Cr5Al8 in R3m; r2SCAN meta-GGA; magnetisation: 0.11 T; spin polarisation at Fermi level: -19 %
C₁₀H₁₃NaO₉ in P1̄, No. 2; r2SCAN+rVV10; energy above hull: 167 meV/atom; cohesive energy: 4.78 eV/atom; density: 1.72 g/cm³